{"compound": "RbScGeBr₆", "space_group": "P312", "method": "r2SCAN+rVV10", "energy above hull [meV/atom]": 34, "cohesive energy [eV/atom]": 3.50, "density [g/cm³]": 3.59}
{"compound": "ordered Ba₀.₈Ca₀.₂Cl₂", "space_group": "R-3m", "method": "r2SCAN+rVV10", "energy above hull [meV/atom]": 33, "cohesive energy [eV/atom]": 4.57, "density [g/cm³]": 3.40}
{"compound": "Tl₃DySb₂S₆", "space_group": "C2/m", "method": "r2SCAN+rVV10", "remark": "4f levels left out", "energy above hull [meV/atom]": 26, "density [g/cm³]": 6.56, "formation energy with spin-orbit coupling [eV/atom]": -0.798}
{"compound": "Ca3Te2S", "space_group": "P-3m1", "method": "r2SCAN+rVV10", "energy above hull [meV/atom]": 46, "cohesive energy [eV/atom]": 4.52, "density [g/cm³]": 3.93, "formation energy with spin-orbit coupling [eV/atom]": -2.061}
{"compound": "C16H22STi", "space_group": "P-1", "method": "r2SCAN+rVV10", "energy above hull [meV/atom]": 161, "cohesive energy [eV/atom]": 4.67, "density [g/cm³]": 1.32}
{"compound": "AgInCl₄", "space_group": "P-42c", "method": "r2SCAN+rVV10", "energy above hull [meV/atom]": 97, "cohesive energy [eV/atom]": 2.95, "density [g/cm³]": 3.54}
{"compound": "CaPuV₂O₈", "space_group": "I-4m2", "method": "r2SCAN+U", "energy above hull [meV/atom]": 0.0, "density [g/cm³]": 5.23}
{"compound": "CmTiO₃Cl", "space_group": "C2/m", "method": "DFT (r2SCAN)", "energy above hull [meV/atom]": 3, "cohesive energy [eV/atom]": 6.34, "density [g/cm³]": 6.68, "net moment [μB per formula unit]": 0.00, "formation energy with spin-orbit coupling [eV/atom]": -3.283}
{"compound": "C₂H₂N₄O₃", "space_group": "P2₁/c", "method": "r2SCAN+rVV10", "energy above hull [meV/atom]": 440, "cohesive energy [eV/atom]": 4.62, "density [g/cm³]": 2.00}
{"compound": "Cs₂K₄Mg₂O₅", "space_group": "C2/m", "method": "DFT (r2SCAN)", "energy above hull [meV/atom]": 63, "cohesive energy [eV/atom]": 3.38, "density [g/cm³]": 3.25}
{"compound": "C₁₁H₁₃NO", "space_group": "P2₁", "method": "r2SCAN+rVV10", "energy above hull [meV/atom]": 147, "cohesive energy [eV/atom]": 4.86, "density [g/cm³]": 1.31}
{"compound": "NaLiNbCl₆", "space_group": "P-31c", "method": "r2SCAN+rVV10", "energy above hull [meV/atom]": 20, "cohesive energy [eV/atom]": 3.76, "density [g/cm³]": 2.67}
{"compound": "LuCr4Am3O12", "space_group": "Pm", "method": "r2SCAN+U", "energy above hull [meV/atom]": 13, "density [g/cm³]": 9.60, "formation energy with spin-orbit coupling [eV/atom]": -2.981}
{"compound": "C₅H₁₁N₂O₅P", "space_group": "P-1", "method": "r2SCAN+rVV10", "energy above hull [meV/atom]": 112, "cohesive energy [eV/atom]": 4.57, "density [g/cm³]": 1.63}
{"compound": "Cs₄Rb₂BiSb", "space_group": "P-6m2", "method": "r2SCAN+rVV10", "energy above hull [meV/atom]": 16, "cohesive energy [eV/atom]": 1.80, "density [g/cm³]": 4.07, "formation energy with spin-orbit coupling [eV/atom]": -0.535}
{"compound": "CuAuF₅", "space_group": "P-1", "method": "DFT (r2SCAN)", "energy above hull [meV/atom]": 0.0, "cohesive energy [eV/atom]": 3.14, "density [g/cm³]": 6.16, "formation energy with spin-orbit coupling [eV/atom]": -1.486}
{"compound": "PbHfSi₂O₇", "space_group": "C2", "method": "DFT (r2SCAN)", "energy above hull [meV/atom]": 45, "cohesive energy [eV/atom]": 6.41, "density [g/cm³]": 6.47, "formation energy with spin-orbit coupling [eV/atom]": -2.882}
{"compound": "Fr₂TlBiI₆", "space_group": "Fm-3m", "method": "r2SCAN+rVV10", "energy above hull [meV/atom]": 38, "density [g/cm³]": 5.43, "formation energy with spin-orbit coupling [eV/atom]": -0.996}
{"compound": "InVF6", "space_group": "R-3", "method": "r2SCAN+U", "energy above hull [meV/atom]": 1, "density [g/cm³]": 4.28}
{"compound": "Cs₃PuBr₆", "space_group": "P2₁/c", "method": "r2SCAN+U", "energy above hull [meV/atom]": 21, "density [g/cm³]": 4.10}
{"compound": "LiPaTiO₅", "space_group": "C2/c", "method": "DFT (r2SCAN)", "energy above hull [meV/atom]": 106, "cohesive energy [eV/atom]": 6.65, "density [g/cm³]": 5.23, "formation energy with spin-orbit coupling [eV/atom]": -3.307}
{"compound": "K₃PmTb₂Se₆", "space_group": "C2/m", "method": "r2SCAN+rVV10", "remark": "4f levels left out", "energy above hull [meV/atom]": 1, "density [g/cm³]": 5.01}
{"compound": "Sn₃Te₂I₂", "space_group": "C2/m", "method": "r2SCAN+rVV10", "energy above hull [meV/atom]": 26, "cohesive energy [eV/atom]": 2.98, "density [g/cm³]": 5.61, "formation energy with spin-orbit coupling [eV/atom]": -0.344}
{"compound": "TmPaGe₂O₈", "space_group": "I-4m2", "method": "DFT (r2SCAN)", "remark": "4f levels left out", "energy above hull [meV/atom]": 23, "density [g/cm³]": 7.19}